First-principles data

At the r2SCAN meta-GGA level, In2(CN2)3 (space group R-3c) shows a percent change of axes for 1 percent of volume (a) of 0.49 and a percent change of axes for 1 percent of volume (c) of 0.02.
According to r2SCAN meta-GGA, MgZrN2 (space group R-3m) has a percent change of axes for 1 percent of volume (a) of 0.30 and a percent change of axes for 1 percent of volume (c) of 0.41.
At the r2SCAN+U level, α-Sr2VO4 (space group I4/mmm) shows a percent change of axes for 1 percent of volume (a) of 0.35 and a percent change of axes for 1 percent of volume (c) of 0.29.
At the r2SCAN meta-GGA level, ZnBe2Se3 (zinc beryllium selenide) (space group Cc) shows a percent change of axes for 1 percent of volume (a) of 0.33, a percent change of axes for 1 percent of volume (b) of 0.33 and a percent change of axes for 1 percent of volume (c) of 0.34.
According to r2SCAN meta-GGA, K3NbO(HF2)F5 (space group C2/c) has a percent change of axes for 1 percent of volume (a) of 0.20, a percent change of axes for 1 percent of volume (b) of 0.44 and a percent change of axes for 1 percent of volume (c) of 0.36.
At the r2SCAN meta-GGA level, AgCuHgSiS4 (space group I-4) shows a percent change of axes for 1 percent of volume (a) of 0.29 and a percent change of axes for 1 percent of volume (c) of 0.43.
At the r2SCAN meta-GGA level, HoFe2B2 (holmium iron boride) (space group I4/mmm) shows a percent change of axes for 1 percent of volume (a) of 0.13 and a percent change of axes for 1 percent of volume (c) of 0.73.
According to r2SCAN meta-GGA, Ba3ZnON2 (space group P4/mmm) has a percent change of axes for 1 percent of volume (a) of 0.41 and a percent change of axes for 1 percent of volume (c) of 0.19.
According to r2SCAN meta-GGA, BaCu6As2 (barium copper arsenide) (space group P4/mmm) has a percent change of axes for 1 percent of volume (a) of 0.32 and a percent change of axes for 1 percent of volume (c) of 0.36.
According to r2SCAN meta-GGA, La3SbO7 (space group Cmcm) has a percent change of axes for 1 percent of volume (a) of 0.13, a percent change of axes for 1 percent of volume (b) of 0.53 and a percent change of axes for 1 percent of volume (c) of 0.34.
At the r2SCAN meta-GGA level, LaZn5 intermetallic (space group P6/mmm) shows a percent change of axes for 1 percent of volume (a) of 0.37 and a percent change of axes for 1 percent of volume (c) of 0.27.
At the r2SCAN meta-GGA level, CaHfN2 (space group R-3m) shows a percent change of axes for 1 percent of volume (a) of 0.32 and a percent change of axes for 1 percent of volume (c) of 0.36.
At the r2SCAN meta-GGA level, SrCuAs (strontium copper arsenide) (space group P6_3/mmc) shows a percent change of axes for 1 percent of volume (a) of 0.25 and a percent change of axes for 1 percent of volume (c) of 0.49.
According to r2SCAN meta-GGA, Ba3Lu2O6 (barium lutetium oxide) (space group I4/mmm) has a percent change of axes for 1 percent of volume (a) of 0.29 and a percent change of axes for 1 percent of volume (c) of 0.41.
At the r2SCAN meta-GGA level, Sr3Ti2RuO9 (strontium titanium ruthenium oxide) (space group P-3m1) shows a percent change of axes for 1 percent of volume (a) of 0.33 and a percent change of axes for 1 percent of volume (c) of 0.33.
According to r2SCAN meta-GGA, Sc3IrC4 (scandium iridium carbide) (space group Immm) has a percent change of axes for 1 percent of volume (a) of 0.51, a percent change of axes for 1 percent of volume (b) of 0.19 and a percent change of axes for 1 percent of volume (c) of 0.30.